Simulation summary

r²SCAN predicts that Y2VIr3 in R-3m has a total DOS at the Fermi energy calculated with SOC of 0.59 per eV per atom and a cohesive energy with SOC of 6.21 eV atom⁻¹.
r²SCAN predicts that Sc2Au2Zn15 in R-3m has a total DOS at the Fermi energy calculated with SOC of 0.34 per eV per atom.